Simulation summary

VMnF₄ in #65 was studied in r2SCAN+U, where its maximum atomic magnetic moment μ_max equals 4.27 μB, its net magnetization equals 0.30 T and its energy gain of the FM state over the most stable alternative spin configuration equals -9 meV per magnetic atom.
Within r2SCAN, Fe₂TmSi₂ in #139 (remark: 4f moments left out) is found to have a maximum atomic magnetic moment μ_max of 2.56 μB, a net magnetization of 0.76 T, an abs(P(E_F)) of 7 % and an energy gain of the FM state over the most stable alternative spin configuration of 40 meV per magnetic atom.
Fe13Co3 in P4/mmm was studied in r2SCAN, where its maximum atomic magnetic moment μ_max equals 2.84 μB, its net magnetization equals 2.51 T, its abs(P(E_F)) equals 48 % and its energy gain of the FM state over the most stable alternative spin configuration equals 197 meV per magnetic atom.
Within r2SCAN+U, CrScF₅ in #15 (remark: the magnetic order is undecided) is found to have a maximum atomic magnetic moment μ_max of 3.06 μB.